DFT results

Zn-substituted Cu3Sn (5 of 10 Sn sites) by DFT (r2SCAN) → relative volume change upon formation from the pure elements -6.12 %, formation enthalpy -0.0264 eV/atom, energy relative to competing phases 0.013 eV/atom
cubic Ba1 Mg1 O6 Sr1 Te1 [F-43m] by DFT (r2SCAN) → phonon entropy Sph(50 K) 16 J/(mol K), phonon entropy Sph(100 K) 60 J/(mol K), phonon entropy Sph(200 K) 148 J/(mol K), phonon entropy Sph(298 K) 220 J/(mol K), phonon entropy Sph(600 K) 372 J/(mol K), phonon entropy Sph(1000 K) 494 J/(mol K)
YZrAu6 [Pmm2] by DFT (r2SCAN) → energy above the ground-state hull 0.0 meV atom⁻¹, cohesive energy per atom 4.45 eV per atom, density of states at the Fermi level 0.39 per eV per atom, bare electronic specific heat coefficient γ 7.28 mJ/(mol K²), volumetric mass density 14.87 g cm⁻³, formation energy with SOC -0.668 eV per atom
trigonal In1 Mo3 N5 [P3m1] by PET-MAD, harmonic, on a structure that the potential relaxed and DFT didn't → ω_upper/ω_lower of the lowest phonon gap (MLIP, 1 if none) 1.28, EZP (ML potential) 77.4 meV atom⁻¹, vibrational entropy at 298 K by a learned potential 144.9 J/(mol K)
Sc2Mg [I4/mmm] by DFT (r2SCAN) → energy above the ground-state hull 0.0 meV atom⁻¹, cohesive energy per atom 3.29 eV per atom, density of states at the Fermi level 0.53 per eV per atom, bare electronic specific heat coefficient γ 3.78 mJ/(mol K²), volumetric mass density 2.62 g cm⁻³
orthorhombic Hf1 O2 [Pbca] by DFT (r2SCAN) → heat capacity at constant volume (50 K) 8.1 J/(mol K), heat capacity at constant volume (100 K) 22.5 J/(mol K), heat capacity at constant volume (200 K) 44.1 J/(mol K), heat capacity at constant volume (298 K) 56.4 J/(mol K), heat capacity at constant volume (600 K) 69.0 J/(mol K), heat capacity at constant volume (1000 K) 72.6 J/(mol K); vs experiment: Hf1 O2 (phase not stated): heat capacity 60.25 J/(mol K) (298.15 K)
orthorhombic La2 Sb1 Zn1 [Amm2] by r2SCAN+rVV10 → energy above the ground-state hull 80 meV atom⁻¹, cohesive energy per atom 4.09 eV per atom, density of states at the Fermi level 0.75 per eV per atom, bare electronic specific heat coefficient γ 7.04 mJ/(mol K²), volumetric mass density 6.55 g cm⁻³, formation energy with SOC -0.860 eV per atom
SrInCuS3 [Cmcm] by DFT-PBEsol → lowest zone-center optical phonon frequency (negative if imaginary) 45.62 1/cm, isotropically averaged linear thermal expansion coefficient (TEC) at room temperature 18.86 ×10⁻⁶ K⁻¹, Grüneisen parameter at room temperature 1.715, Cp at room temperature 145.20 J/(mol K), S at 298.15 K 218.82 J/(mol K)
tetragonal Ca1 K2 Mg1 Sb2 [P-4m2] by r2SCAN+rVV10 → heat capacity at constant volume (50 K) 67.2 J/(mol K), heat capacity at constant volume (100 K) 112.8 J/(mol K), heat capacity at constant volume (200 K) 138.0 J/(mol K), heat capacity at constant volume (298 K) 144.0 J/(mol K), heat capacity at constant volume (600 K) 148.2 J/(mol K), heat capacity at constant volume (1000 K) 149.4 J/(mol K)
trigonal Al3 Cu1 Y2 [P3m1] by DFT (r2SCAN) → energy above the ground-state hull 56 meV atom⁻¹, cohesive energy per atom 4.29 eV per atom, density of states at the Fermi level 0.37 per eV per atom, bare electronic specific heat coefficient γ 5.22 mJ/(mol K²), volumetric mass density 4.33 g cm⁻³
amorphous C0.81H0.19 (density 2.819 g/cm³) by r2SCAN+rVV10 (remark: a learned potential made the glass; the glass is under strong stress) → phonon contribution to the entropy at room temperature 0.421 k_B per atom, zero-point energy per atom 204 meV atom⁻¹
hexagonal Ba1 Cu1 Sb1 [P-6m2] by r2SCAN+rVV10 → energy above the ground-state hull 10 meV atom⁻¹, cohesive energy per atom 3.88 eV per atom, density of states at the Fermi level 0.07 per eV per atom, bare electronic specific heat coefficient γ 0.51 mJ/(mol K²), volumetric mass density 6.23 g cm⁻³, formation energy with SOC -0.827 eV per atom
trigonal Ag1 Au1 Bi2 Sr2 [P3m1] by r2SCAN+rVV10 → energy above the ground-state hull 0.0 meV atom⁻¹, cohesive energy per atom 3.43 eV per atom, density of states at the Fermi level 0.03 per eV per atom, bare electronic specific heat coefficient γ 0.48 mJ/(mol K²), volumetric mass density 8.49 g cm⁻³, formation energy with SOC -0.751 eV per atom
monoclinic Ag3CmF7 [Cm] by DFT (r2SCAN) → energy above the ground-state hull 80 meV atom⁻¹, cohesive energy per atom 3.95 eV per atom, density of states at the Fermi level 0.52 per eV per atom, bare electronic specific heat coefficient γ 1.48 ×10⁻⁴ k_B/K per atom, volumetric mass density 6.71 g cm⁻³, total magnetic moment 6 μB per formula unit
orthorhombic As2 Ta1 W1 [Imm2] by DFT (r2SCAN) → lowest zone-center optical phonon frequency (negative if imaginary) 119.5 1/cm, isotropically averaged linear thermal expansion coefficient (TEC) at room temperature 6.214 ×10⁻⁶ K⁻¹, Grüneisen parameter at room temperature 1.610, Cp at room temperature 94.80 J/(mol K), S at 298.15 K 126.00 J/(mol K)
orthorhombic Br6 Sr1 Th1 [Pmma] by r2SCAN+rVV10 → heat capacity at constant volume (50 K) 98.4 J/(mol K), heat capacity at constant volume (100 K) 161.6 J/(mol K), heat capacity at constant volume (200 K) 188.8 J/(mol K), heat capacity at constant volume (298 K) 194.4 J/(mol K), heat capacity at constant volume (600 K) 198.4 J/(mol K), heat capacity at constant volume (1000 K) 199.2 J/(mol K)
rhombohedral Mo2 Nb1 S2 Se4 [R3m] by r2SCAN+rVV10 → energy above the ground-state hull 6 meV atom⁻¹, cohesive energy per atom 4.88 eV per atom, density of states at the Fermi level 0.27 per eV per atom, bare electronic specific heat coefficient γ 5.85 mJ/(mol K²), volumetric mass density 6.05 g cm⁻³
NbVB2 [Amm2] by DFT (r2SCAN) → energy above the ground-state hull 51 meV atom⁻¹, cohesive energy per atom 6.70 eV per atom, density of states at the Fermi level 0.27 per eV per atom, bare electronic specific heat coefficient γ 2.56 mJ/(mol K²), volumetric mass density 6.69 g cm⁻³
rhombohedral Al3 B4 In1 O12 [R32] by DFT (r2SCAN) → heat capacity at constant volume (50 K) 18 J/(mol K), heat capacity at constant volume (100 K) 76 J/(mol K), heat capacity at constant volume (200 K) 204 J/(mol K), heat capacity at constant volume (298 K) 288 J/(mol K), heat capacity at constant volume (600 K) 412 J/(mol K), heat capacity at constant volume (1000 K) 462 J/(mol K)
rhombohedral Hf3 N8 Sc4 Zr1 [R-3m] by DFT (r2SCAN) → energy above the ground-state hull 9 meV atom⁻¹, cohesive energy per atom 7.06 eV per atom, density of states at the Fermi level 0.23 per eV per atom, bare electronic specific heat coefficient γ 8.5 mJ/(mol K²), volumetric mass density 8.27 g cm⁻³, formation energy with SOC -2.105 eV per atom
BaGaTaO5 [C2/c] by DFT (r2SCAN) → phonon entropy Sph(50 K) 16.8 J/(mol K), phonon entropy Sph(100 K) 49.6 J/(mol K), phonon entropy Sph(200 K) 117.6 J/(mol K), phonon entropy Sph(298 K) 174.4 J/(mol K), phonon entropy Sph(600 K) 295.2 J/(mol K), phonon entropy Sph(1000 K) 392.0 J/(mol K)
triclinic Ga1 In1 S3 Se1 Zn1 [P1] by DFT (r2SCAN) → phonon entropy Sph(50 K) 28.0 J/(mol K), phonon entropy Sph(100 K) 77.7 J/(mol K), phonon entropy Sph(200 K) 163.1 J/(mol K), phonon entropy Sph(298 K) 224.0 J/(mol K), phonon entropy Sph(600 K) 339.5 J/(mol K), phonon entropy Sph(1000 K) 427.7 J/(mol K)
tetragonal CsAuCl3 perovskite by r2SCAN+rVV10 → phonon entropy Sph(50 K) 50.5 J/(mol K), phonon entropy Sph(100 K) 105.5 J/(mol K), phonon entropy Sph(200 K) 178.0 J/(mol K), phonon entropy Sph(298 K) 225.0 J/(mol K), phonon entropy Sph(600 K) 310.0 J/(mol K), phonon entropy Sph(1000 K) 373.0 J/(mol K)
TlPt2S3 [P-3m1] by DFT (r2SCAN) → phonon entropy Sph(50 K) 40.2 J/(mol K), phonon entropy Sph(100 K) 85.2 J/(mol K), phonon entropy Sph(200 K) 157.2 J/(mol K), phonon entropy Sph(298 K) 208.8 J/(mol K), phonon entropy Sph(600 K) 307.8 J/(mol K), phonon entropy Sph(1000 K) 382.8 J/(mol K)